crystal, space group, theory, r2SCAN-BTE κ_l ∥ a at 300 K [W/m·K], "component of the lattice thermal conductivity tensor along b at 300 K (DFT-r2SCAN, BTE) [W/m·K]", c-axis lattice thermal conductivity at 300 K from the Boltzmann transport equation with r2SCAN [W/m·K], "phonon mean free path at 50% cumulative lattice thermal conductivity at 300 K (BTE, r2SCAN) [nm]", r2SCAN-BTE orientationally averaged lattice thermal conductivity at 300 K in the isotopically pure limit [W/m·K], four-phonon scattering fraction for heat-carrying modes at 300 K from the Boltzmann transport equation with r2SCAN [%]
Ca6ZrO8, Fm-3m, r2SCAN, 7.47, 7.47, 7.47, 62.6, 7.55, 4.5